DFT results

C3H5N3O5Sr in Ima2 by r²SCAN+rVV10 => m*_DOS (electrons) 11 m_0, effective DOS N_c (T = 300 K) 8.8e+20 cm^-3, E_CB2 − E_CB1 0.35 eV, m_h* 12 m_0, density-of-states mass m_d* for holes 15 m_0, N_v at 300 K 1.5e+21 cm^-3
rhombohedral Na3NiSn3O8 in R-3m by r²SCAN+U => mean atomic volume 12.8 A^3/atom
orthorhombic CoNi in Pnma by r2SCAN => CIELAB lightness L* 87, CIELAB a* (+ red, − green) 0.00, b* (CIELAB color) 1, C* (CIELAB color) 1
Y2MgMnO6 in C2/m, (110) surface, ending in half a plane of Mg over O, from the bulk band edges by r²SCAN+U => surface IP 4.93 eV
P4/mmm MnGa(001) on Pm-3m RuAl(100) by r²SCAN+rVV10 => closest atomic contact across the interface 2.44 Å
triclinic C4H6O2Te2 in P-1 by r²SCAN+D3(BJ) => mean atomic volume 13.1 A^3/atom
rhombohedral HgIn4P4S in R3m by r²SCAN+rVV10 => mercury phonon band centre 56 1/cm, indium phonon band centre 123 1/cm, phosphorus phonon band centre 293 1/cm, sulfur phonon band centre 231 1/cm
rock-salt MgS in Fm-3m by r2SCAN => energy per atom referenced to the P42/mnm structure -49.74 meV/atom
amorphous Si0.6Mg0.4O0.97N0.42 on GaN by r²SCAN with hybrid band edges (remark: a learned potential made the glass) => valence band offset (VBO, barrier for holes) 0.312 eV
Nb5WCo4 in P4/mmm, -0.75% uniaxial strain along [001] by HSE06 => density of electronic states g(E) within roughly 0.2 eV on either side of the Fermi level 0.671 states/eV per atom, total energy per atom referenced to zero strain 0.850 meV/atom, σ_uniaxial (tensile > 0) -2.705 GPa
(001) monoclinic Y6AuAg5 surface in P2/m, film thickness 22.8 Å by HSE06 => density of electronic states g(E) within roughly 0.2 eV on either side of the Fermi level 0.554 states/eV per atom
triclinic C10H14O5 in P-1 by r²SCAN+rVV10 => mean Bader atomic volume of carbon 8.4 Å^3, mean Bader atomic volume of hydrogen 6.1 Å^3, mean Bader atomic volume of oxygen 15.2 Å^3
Cd3Te2S in P3m1 by r²SCAN+rVV10 => effective mass of electrons in the (001) plane 0.12 m_0, electron m* (∥ c) 0.12 m_0
monoclinic Sr2Zn2As3 in C2/m by r²SCAN + spin-orbit coupling (remark: The undoped crystal's own electrons and holes change the coefficient by 10 μV/K or more up to 10¹⁹ per cm³ at 600 K and up to 10¹⁹ at 900 K, and the second set's often at heavier doping and lower temperature too. Those values hang on the gap, and on giving electrons and holes the same relaxation time. r2SCAN usually makes a gap too narrow. HSE06 gives these bands a gap of 0.65 eV) => largest principal value of the undoped σ/τ tensor at 300 K 0.0072 ×10¹⁸ per Ω m s, largest principal value of the undoped σ/τ tensor at 600 K 0.50 ×10¹⁸ per Ω m s, largest principal value of the undoped σ/τ tensor at 900 K 2.5 ×10¹⁸ per Ω m s, σ_2/τ (undoped, 300 K) 0.0041 ×10¹⁸ per Ω m s, σ_2/τ (undoped, 600 K) 0.25 ×10¹⁸ per Ω m s, σ_2/τ (undoped, 900 K) 1.1 ×10¹⁸ per Ω m s
AgHg2BSe4 in I-4 by r²SCAN+rVV10 => mean atomic volume 23.7 A^3/atom
monoclinic Na3Li4SrAg2Mg2Te8 in Pm, neutral Na vacancy (VNa) by r2SCAN => vacancy-induced Δμ_tot 0.00 μ_B
orthorhombic Ba2CaCrN4 in Pmmn by r²SCAN shifted to the HSE06 gap => calculated absorption threshold measured from the band-gap energy 0.63 eV, direct absorption onset at α = 10 μm⁻¹ 2.91 eV, optical absorption coefficient for vertical transitions at a wavelength of 589 nm 0.78 per μm, ideal solar cell efficiency η (thickness L = 0.5 μm, direct absorption) 14.8 %
monoclinic K2AcPuTe4 in P2/m by r²SCAN+rVV10 => net magnetic moment μ 0.00 μB per atom
(010) orthorhombic SrLaAuSTe2 surface in Cmcm, film thickness 14.4 Å by HISS+SOC => calculated smallest direct gap 1.420 eV
hexagonal GaZr3N2 in P63/mmc by r2SCAN => ħω_p 3.0 eV, rms electron speed at E_F 0.33 ×10⁶ m/s, electron–phonon coupling-weighted log-average phonon energy ħω_log 24 meV, root-mean-square phonon energy ħω_2 weighted by electron–phonon coupling 34 meV, λ⟨ω²⟩ 700 meV², energy below which phonons contribute 50% of the EPC constant λ 24 meV
tetragonal Cs2SrH4 in I4/mmm by sX-LDA => calculated band gap 3.12 eV
PtCu2Al3 in P-3m1 by r2SCAN => density of electronic states g(E) within roughly 0.2 eV on either side of the Fermi level 0.210 states/eV per atom, shear modulus (VRH average) 48.22 GPa, E_VRH 131.4 GPa, elastic stiffness constant C11 258.7 GPa, elastic stiffness constant C12 124.4 GPa, elastic stiffness constant C13 89.86 GPa
rhombohedral ScIn(BO3)2 in R-3, N-for-O substitution (NO) by r²SCAN with HSE06 band edges (remark: further charges may be stable) => ZPL of the conduction-band-to-defect transition (initial charge state 0) 3.17 eV, relaxation energy E_rel (electron capture, initial charge 0) 1.18 eV, mean phonon energy ħω for electron capture at q = 0 85 meV, lower limit of the Huang-Rhys parameter for electron capture at q = 0 13.8, classical barrier for electron capture by multiphonon emission at a center of charge 0 0.85 eV, photoluminescence peak energy for radiative recombination of a conduction-band electron with the defect in charge state 0 1.99 eV
TaV2Te6 in C2/m by r²SCAN+rVV10 => C11 35.8 GPa, C12 12.7 GPa, C13 14.3 GPa, C22 81.7 GPa, C23 22.8 GPa, C33 82.5 GPa